First-principles data

Formula & Space group & System & Theory & Remark & Result \\
\hline
rhombohedral Al2 In3 P2 Sb3 & R3m & uniaxially strained by +1.5% along [11̄00] & PET-OMat-S (machine-learned potential) & without LO-TO splitting & top zone-centre optical mode 398 1/cm \\
monoclinic C₁₄H₁₉NO₅S & P2₁ & - & r2SCAN+rVV10 & - & hole eff. mass (b direction) 3.7 m0 \\
Ba3Ni2P4 & C2/m & - & r2SCAN meta-GGA & - & unscreened plasma frequency 3.21 eV; rms Fermi velocity ⟨v_F²⟩^(1/2) 4.76 ×10⁵ m/s; ρ_0λ product 23.4 ×10⁻¹⁶ Ω m²; ω_p,min 1.29 eV; maximum Drude plasma frequency 4.22 eV; best-axis ρλ 13.6 ×10⁻¹⁶ Ω m² \\
hexagonal Al1 Rh1 Ti1 & P6₃/mmc & - & r2SCAN meta-GGA & - & d ln μ/d ln V of the magnetic moment μ 2.37; bulk modulus −V(∂P/∂V) 168 GPa \\
tetragonal Cd4 Cu1 O5 & I4/m & start: HSE06 & spin-polarised G₀W₀@HSE06 & - & onset of empty d states above E_C in HSE06-based G0W0 2.10 eV \\
Tl4HgI6 & P4/mnc & - & r2SCAN+rVV10 & - & elastic tensor component C11 29.0 GPa; elastic tensor component C12 12.5 GPa; elastic tensor component C13 16.2 GPa; elastic tensor component C33 33.0 GPa; elastic tensor component C44 13.0 GPa; elastic tensor component C66 11.7 GPa \\
hexagonal Ge1 Sb3 Zr5 & P6₃/mcm & - & r2SCAN meta-GGA & - & σ_abs/V for a small spherical nanoparticle in water at λ = 400–700 nm 16 μm²/μm³; σ_abs/V for a small spherical nanoparticle in water at λ = 700–1350 nm 4.3 μm²/μm³ \\
B-Ta₂O₅ & - & erbium at the tantalum position (Er_Ta) & DD-RSH-CAM & further charges may be stable & luminescence band width at room temperature for capture of an electron by the defect with charge -1 0.82 eV \\
rhombohedral Mo₂CH & R3̄m & - & r2SCAN meta-GGA & - & bulk modulus B 309 GPa \\
monoclinic Ca2 Si6 Sr1 & C2/m & - & r2SCAN meta-GGA & - & wavelength at the reflectance minimum 460 nm; reflectance R(λ_dip) 39 % \\
orthorhombic Ag2 Ca1 Ga5 & Immm & - & r2SCAN meta-GGA & - & mean net atomic charge of Ca from Bader analysis 1.42 e; mean net atomic charge of Ag from Bader analysis -0.53 e; mean net atomic charge of Ga from Bader analysis -0.07 e \\
triclinic Cu3 Ge4 Na2 O12 & P1̄ & for T = 300 K & r2SCAN meta-GGA & - & cutoff frequency for 50% of the phonon heat transport in 100 nm grains 64 1/cm; cutoff frequency for 90% of the phonon heat transport in 100 nm grains 229 1/cm \\
hexagonal C1 N1 Ta2 & P6̄m2 & (112̄0) facet, d_slab = 5.9 Å & MS1 & - & E_vac − E_F 4.32 eV \\
tetragonal Au1 Ir2 Zr1 & P4/mmm & - & DFT-LDA & - & theoretical E_g 0.00 eV \\
orthorhombic H4 K1 Mg1 Rb1 & Cmcm & - & r2SCAN + SOC & - & VB spin splitting 0.00 meV; valence-band spin-splitting constant 0.00 eV Å; CB spin splitting 0.00 meV; spin-splitting coefficient α_CB 0.00 eV Å \\
rhombohedral Mo3 V1 Zr2 & R3̄m & - & r2SCAN meta-GGA & - & Mo–Mo nearest-neighbor distance 2.66 Å; shortest V–Mo distance 2.67 Å; shortest Zr–V distance 3.12 Å \\